ML SnSe2/TaC (100)
functional: r²SCAN+rVV10 with HSE06 band edges
remark: the sheet didn't stay whole; this method failed a lab check: a barrier's change between two contacts, against spectra
φBn: 0.051 eV
φBp: 1.384 eV

TiC on 3C-SiC(001)
functional: r²SCAN with HSE06 band edges
remark: this method failed its lab check
φBn: -0.13 eV
φBp: 2.35 eV

a-Ta0.7Hf0.3O2.35/4H-SiC interface
functional: r²SCAN with hybrid band edges
remark: a learned potential made the glass; this method failed a lab check: barrier for electrons
CBO (Ta0.7Hf0.3O2.35 minus 4H-SiC): 0.513 eV

NaCl-type LiH (100) contacted by hexagonal Tm (10-10)
functional: r²SCAN+rVV10 with HSE06 band edges
remark: this method failed a lab check: a barrier's change between two metals on one substrate; 4f levels left out
φBn: 0.97 eV
φBp: 3.00 eV

ZrGa2 on β-Ga2O3(001)
functional: r²SCAN with HSE06 band edges
remark: this method failed its lab check
φBn: -0.03 eV
φBp: 4.21 eV

tetragonal Ca4As2O (001) contacted by fcc Pt (100)
functional: r²SCAN+rVV10 with HSE06 band edges
remark: this method failed a lab check: a barrier's change between two metals on one substrate
φBn: 0.537 eV
φBp: 1.32 eV

PtTe2 in contact with β-Ga2O3 (100)
functional: r²SCAN with HSE06 band edges
remark: this method failed its lab check
φBn: 1.40 eV
φBp: 2.78 eV

HfIr3 in contact with InAs (001)
functional: r²SCAN with HSE06 band edges
remark: this method failed its lab check
φBn: -0.22 eV
φBp: 0.47 eV